Calculated properties

r²SCAN predicts that Cl on O's site next to Li on Ga's site in β-Ga2O3 in C2/m has a lowest energy found relative to the nearest pair (charge -1, 3.3 Å apart) of 1.26 eV, a lowest energy found relative to the nearest pair (charge -1, 3.55 Å apart) of 1.25 eV, a lowest energy found relative to the nearest pair (charge -1, 4.29 Å apart) of 1.23 eV and a lowest energy found relative to the nearest pair (charge -1, 4.49 Å apart) of 1.34 eV.

r²SCAN predicts that Ca4PdO6 in R-3c has a mean phonon frequency (Ca) of 221 cm-1, a mean phonon frequency (Pd) of 270 cm-1 and a mean phonon frequency (O) of 392 cm-1.